First-principles data

Task: estimate the r2SCAN with HSE06 band edges result for Sb on the Sn site (Sb_Sn) in Ag2MgSnS4 (space group I-4).
Answer: (+/0) donor level above the valence band 1.16 eV, (+/0) donor level below the conduction band 0.77 eV, (0/-) acceptor level above the valence band 1.68 eV and (0/-) acceptor level below the conduction band 0.25 eV